Computed values

crystal	symmetry	functional	cell volume [Å³]	number of atoms in the cell	volume per atom [Å³]
Mo₃B₄	Immm	PET-OMAD-S (machine-learned potential)	132.8	14	9.489